DFT results

At the GGA-PBEsol level, hexagonal WRh3 (space group P6_3/mmc, No. 194) shows a phonon-limited temperature coefficient of resistivity α (300 K) of 0.38 % per K. At the GGA-PBEsol level, hexagonal La2Cu2Cl (space group P-6m2, No. 187) shows a phonon-limited temperature coefficient of resistivity α (300 K) of 0.34 % per K. According to GGA-PBEsol, Au5Sn (space group R32) has a phonon-limited temperature coefficient of resistivity α (300 K) of 0.34 % per K. At the GGA-PBEsol level, cubic antiperovskite La3AlN shows a phonon-limited temperature coefficient of resistivity α (300 K) of 0.36 % per K. At the GGA-PBEsol level, hexagonal Zr2PbC (space group P6_3/mmc, No. 194) shows a phonon-limited temperature coefficient of resistivity α (300 K) of 0.38 % per K. At the GGA-PBEsol level, orthorhombic BaNi2Si (space group Pmmn, No. 59) shows a phonon-limited temperature coefficient of resistivity α (300 K) of 0.36 % per K.